Computed values

| Formula | Symmetry | Theory | Remark | Result |
|---|---|---|---|---|
| trigonal VW₃S₂Se₄Te₂ | P3m1 | HLE17 | - | calculated E_gap 0.00 eV |
| tetragonal FePt (100) contact to hexagonal InN (101̄0) | - | r2SCAN+rVV10 with HSE06 band edges | this method failed a lab check: a barrier's change between two metals on one substrate | n-SBH -0.46 eV; p-SBH 1.15 eV |